MACE-MPA-0 (machine-learned potential) gives LiSrP (P63/mmc) a unit cell volume (Z = 2) of 134.3 Å³.

optB86b-vdW predicts that Mg3PtPd2 (P4/mmm) has a unit cell volume of 93.93 Å³ and a number of formula units Z of 1.

r2SCAN gives NaSrBO3 (sodium strontium orthoborate) (P21/c) a unit cell volume of 291.4 Å³, a number of atoms in the cell of 24 and a volume per atom of 12.14 Å³.

r2SCAN gives LaYO3 (lanthanum yttrium oxide) (R-3) a unit cell volume (hexagonal axes) of 480.7 Å³ and a number of formula units Z of 6.

HISS gives Sc3RuGa2Zn3 (P-62m) a unit cell volume of 157.4 Å³ and a number of atoms in the cell of 9.

r2SCAN predicts that Pb2OsO6 (P42/mnm) has a unit cell volume (Z = 2) of 272.0 Å³.

PBEsol predicts that Zr10ZnCdPb6 (P-31m) has a unit cell volume of 389.1 Å³ and a number of atoms in the cell of 18.

PBEsol predicts that Sr4Sb3AsH4 (Cm) has a unit cell volume (24 atoms) of 577.7 Å³.